Formula & Space group & Case & Functional & Remark & Result \\
\hline
Mg$_{0.733}$Ca$_{0.267}$CN$_{2}$ & R-3m & statistically disordered mixed crystal & r2SCAN & - & mixing energy 17.3 meV/atom; interaction parameter 0.353 eV per shared site; density 2.42 g/cm³; volume above Vegard's law -0.2 % \\
Sn$_{0.738}$Hf$_{0.262}$O$_{2}$ & P4$_{2}$/mnm & statistically disordered mixed crystal & r2SCAN & - & mixing energy 11.7 meV/atom; interaction parameter 0.181 eV per shared site; density 7.53 g/cm³; volume above Vegard's law 0.2 % \\
RhAl$_{0.233}$In$_{0.767}$ & Pm-3m & statistically disordered mixed crystal & r2SCAN & - & mixing energy 41.1 meV/atom; interaction parameter 0.460 eV per shared site; density 10.4 g/cm³; volume above Vegard's law 0.8 % \\
Hf$_{0.625}$Ti$_{0.375}$O$_{2}$ & P2$_{1}$/c & statistically disordered mixed crystal & r2SCAN & - & mixing energy 22.7 meV/atom; interaction parameter 0.291 eV per shared site; density 8.18 g/cm³; volume above Vegard's law 1.1 % \\
In$_{4.5}$Ga$_{2.5}$Te$_{10}$ & R32 & statistically disordered mixed crystal & r²SCAN+rVV10 & - & mixing energy 3.4 meV/atom; interaction parameter 0.036 eV per shared site; density 5.55 g/cm³; volume above Vegard's law 0.2 % \\
Pb$_{0.733}$Ag$_{0.267}$Te & Fm-3m & statistically disordered mixed crystal & r²SCAN+rVV10 & - & mixing energy 55.4 meV/atom; interaction parameter 0.567 eV per shared site; density 8.16 g/cm³; volume above Vegard's law 0.2 % \\
Cu$_{2}$Cd$_{0.75}$Zn$_{0.25}$GeSe$_{4}$ & I-42m & statistically disordered mixed crystal & r2SCAN & - & mixing energy 1.2 meV/atom; interaction parameter 0.050 eV per shared site; density 5.62 g/cm³; volume above Vegard's law 0.0 % \\
LaTiCrAl20 & Fd-3m & random alloy & r2SCAN & - & mixing energy 4.4 meV/atom; interaction parameter 0.203 eV per shared site; net spin moment 0.06 μB/atom; density 3.36 g/cm³; volume above Vegard's law 0.0 % \\
Co0.75Sc0.25Pt3 & Pm-3m & random alloy & r2SCAN & - & mixing energy 16.7 meV/atom; interaction parameter 0.356 eV per shared site; net spin moment 0.57 μB/atom; density 17.93 g/cm³; volume above Vegard's law 0.2 % \\
Hf0.733Ta0.267C & Fm-3m & random alloy & r2SCAN & - & mixing energy -31.5 meV/atom; interaction parameter -0.322 eV per shared site; density 13.16 g/cm³; volume above Vegard's law -0.4 % \\
Pd$_{0.233}$Zn$_{0.767}$Cu & Pm-3m & statistically disordered mixed crystal & r2SCAN & The cell didn't keep the structure that is given, since its atoms lie 0.36 Å (rms) from their sites and it was strained by 11%, so its values are those of a distorted form & mixing energy -46.8 meV/atom; interaction parameter -0.523 eV per shared site; density 9.11 g/cm³; volume above Vegard's law 1.9 % \\
Mo$_{0.25}$Nb$_{0.75}$Se$_{2}$ & P6$_{3}$/mmc & statistically disordered mixed crystal & r²SCAN+rVV10 & - & mixing energy 11.2 meV/atom; interaction parameter 0.180 eV per shared site; net spin moment 0.12 μB/atom; density 6.33 g/cm³; volume above Vegard's law -0.5 % \\